Calculated properties

compound  space group  system  functional  remark  magnetization M [μB per atom]
Cl4F2KRe  I4/mmm  -  TM  -  0.25
ordered Fe3Ga0.2Al0.8  P4/mmm  -  r²SCAN  -  1.80
La6P5  C2/m  -  r²SCAN  -  0.10
Cs2MnO4Sn  Pca2_1  -  r2SCAN+U  -  0.00
Cr2N4TiV  Pmm2  at 4.5 GPa  HSE  doubtful: the run may have ended in a false, metastable or unconverged electronic or spin state  0.40
sodium orthotellurate  R-3  -  r²SCAN  -  0.00
Br9Cs3Ti2  Cmc2_1  -  r2SCAN+U+rVV10  -  0.14
C6FeMnN6Rb2  Fm-3m  +0.5% uniaxial strain along [111]  GGA-PBEsol  -  0.06
Ag7Cr  Fm-3m  -  r²SCAN  -  0.57
CaCoRuSi2Sm  P4/nmm  -  r²SCAN  4f moments left out  0.21
O10Pu4Y  I4/m  -  r2SCAN+U  -  1.00
Gd3NSe3  Pnma  -  r²SCAN  -  1.00
FePo6Sc5  P-31m  -  WC  not the ground state  0.25
Ta3Ti  R3m  -  r²SCAN  -  0.00
AlMn2Si  -  slab model of the (100) surface, about 8 Å thick (on the ordered crystal's own axes)  HSE  -  1.54
C2H12FFeN6O8S2  C2/c  -  r2SCAN+rVV10  -  0.00